Calculated properties

Crystal	Symmetry	Theory	Remark	Result
Bi4V2O11	P21/c, No. 14	DFT-r2SCAN	-	energy above the hull (EAH) 6 meV atom⁻¹; atomisation energy per atom 4.81 eV/atom; volumetric mass density 7.53 g/cm3; formation energy E_f calculated with spin–orbit coupling (SOC) -1.766 eV/atom
Cs2TaI6	Fm-3m, No. 225	r2SCAN+rVV10	-	n-type DOS effective mass 1.5 m0; effective density of states for electrons at room temperature 4.6e+19 cm⁻³; energy of the next same-spin conduction band above the lowest conduction band 0.00 eV; separation between the spin-up and spin-down conduction band minima 0.44 eV; mh 2.6 m0; hole density-of-states effective mass 4.7 m0
Nd2W2O7(TeO3)2	P-1	DFT-r2SCAN	4f levels left out	energy above the hull (EAH) 0.0 meV atom⁻¹; volumetric mass density 7.00 g/cm3; formation energy E_f calculated with spin–orbit coupling (SOC) -2.387 eV/atom
orthorhombic ZrSi2(001)/SiC(110) [F-43m] stack	-	r2SCAN+rVV10 with HSE06 band edges	this method failed a lab check: a barrier's change between two metals on one substrate	n-SBH 0.52 eV; p-SBH 1.71 eV